Calculated properties

In the lab, Ca2SiO4 (β, P21/c) shows a density of 3.28 g/cm³ (293 K). We ran r2SCAN on x-Ca2SiO4 and found that its energy above hull (E_hull) is 16 meV atom⁻¹, its cohesive energy of the solid is 6.20 eV atom⁻¹ and its calculated density is 2.88 g/cm^3.
When MnGa2Br6 (space group C2/c) is calculated with r2SCAN+U+rVV10, the energy above hull (E_hull) is 39 meV atom⁻¹ and the calculated density is 4.16 g/cm^3.
When Ba8PtAg2 (space group C2/m) is calculated with r2SCAN, the energy above hull (E_hull) is 29 meV atom⁻¹, the cohesive energy of the solid is 2.80 eV atom⁻¹, the calculated density is 4.50 g/cm^3 and the energy of formation including the spin-orbit interaction is -0.267 eV atom⁻¹.
When LaAcS4 (space group Cm) is calculated with r2SCAN+rVV10, the energy above hull (E_hull) is 71 meV atom⁻¹, the cohesive energy of the solid is 5.52 eV atom⁻¹, the calculated density is 5.08 g/cm^3 and the energy of formation including the spin-orbit interaction is -2.122 eV atom⁻¹.
We ran r2SCAN+U on Sr2MnHfO6 (space group Fm-3m) and found that its energy above hull (E_hull) is 0.0 meV atom⁻¹, its calculated density is 6.82 g/cm^3 and its energy of formation including the spin-orbit interaction is -3.145 eV atom⁻¹.
When KCaHfSbO6 (space group F-43m) is calculated with r2SCAN, the energy above hull (E_hull) is 37 meV atom⁻¹, the cohesive energy of the solid is 5.57 eV atom⁻¹, the calculated density is 6.07 g/cm^3 and the energy of formation including the spin-orbit interaction is -2.677 eV atom⁻¹.
When Rb2TaOF5 (space group I4mm) is calculated with r2SCAN, the energy above hull (E_hull) is 46 meV atom⁻¹, the cohesive energy of the solid is 5.15 eV atom⁻¹, the calculated density is 4.52 g/cm^3 and the energy of formation including the spin-orbit interaction is -3.294 eV atom⁻¹.
We ran r2SCAN+rVV10 on K2NaLiI4 (space group Imma) and found that its energy above hull (E_hull) is 26 meV atom⁻¹, its cohesive energy of the solid is 2.83 eV atom⁻¹, its calculated density is 3.55 g/cm^3 and its energy of formation including the spin-orbit interaction is -1.516 eV atom⁻¹.
We ran r2SCAN+U on Sr2CrNpO6 (space group I4/m) and found that its energy above hull (E_hull) is 11 meV atom⁻¹, its calculated density is 6.94 g/cm^3 and its energy of formation including the spin-orbit interaction is -3.166 eV atom⁻¹.
We ran r2SCAN+rVV10 on PdZrSe2 (space group P21/c) and found that its energy above hull (E_hull) is 139 meV atom⁻¹, its cohesive energy of the solid is 5.02 eV atom⁻¹ and its calculated density is 6.31 g/cm^3.
When Fr2RbInI6 (space group Fm-3m) is calculated with r2SCAN+rVV10, the energy above hull (E_hull) is 55 meV atom⁻¹, the calculated density is 4.74 g/cm^3 and the energy of formation including the spin-orbit interaction is -1.250 eV atom⁻¹.
When huntite-type LuAl3(BO3)4 is calculated with r2SCAN, the energy above hull (E_hull) is 0.0 meV atom⁻¹, the cohesive energy of the solid is 6.77 eV atom⁻¹ and the calculated density is 4.58 g/cm^3.